First-principles data

When a vacant Y site (Va_Y) in Y₂TeSe₂ (Immm) is calculated with r2SCAN+rVV10 with HSE06 band edges, the no-phonon line energy for electron trapping by the defect in charge state -2 is 1.16 eV, the relaxation energy for electron capture in charge state -2 is 0.40 eV, the average phonon energy ⟨ħω⟩ for electron trapping at a defect of charge -2 is 19 meV, the lower limit of the Huang-Rhys parameter for electron capture at q = -2 is 20.7, the classical barrier height Eb for radiationless electron capture at defect charge -2 is 0.36 eV and the PL peak position for radiative electron capture by the -2 charge state is 0.76 eV.
When Cl substituting for O (Cl_O) in Ca₂V₂O₇ (calcium pyrovanadate) (C2/m) (site 2c at 0 0 0.5) is calculated with r2SCAN with HSE06 band edges (remark: further charges may be stable), the zero-phonon line for hole capture in charge state 0 is 3.39 eV, the structural relaxation energy after a defect of charge 0 captures a hole is 1.06 eV, the mean phonon energy ħω for hole capture at q = 0 is 67 meV, the classical activation barrier to radiationless hole capture at a centre of charge 0 is 1.29 eV, the vertical emission energy for radiative hole capture by the 0 state is 2.34 eV and the free-to-bound emission linewidth at room temperature (hole capture in charge state 0) is 0.68 eV.
When H on O's site in ZrO2 (Pca21) (site 4a at 0.13 0.43 0.36) is calculated with r2SCAN with HSE06 band edges (remark: further charges may be stable), the zero-phonon line for hole capture in charge state 0 is 4.74 eV, the structural relaxation energy after a defect of charge 0 captures a hole is 0.80 eV, the mean phonon energy ħω for hole capture at q = 0 is 65 meV, the HR factor S, lower limit (h⁺ capture, charge state 0) is 12.4, the classical activation barrier to radiationless hole capture at a centre of charge 0 is 4.84 eV and the vertical emission energy for radiative hole capture by the 0 state is 3.94 eV.
We ran r2SCAN with HSE06 band edges on a H interstitial (Hᵢ) in cubic double perovskite barium magnesium tungstate (remark: further charges may be stable) and found that its zero-phonon line for hole capture in charge state 0 is 3.46 eV, its structural relaxation energy after a defect of charge 0 captures a hole is 0.95 eV, its mean phonon energy ħω for hole capture at q = 0 is 77 meV, its HR factor S, lower limit (h⁺ capture, charge state 0) is 12.3, its classical activation barrier to radiationless hole capture at a centre of charge 0 is 1.67 eV and its vertical emission energy for radiative hole capture by the 0 state is 2.51 eV.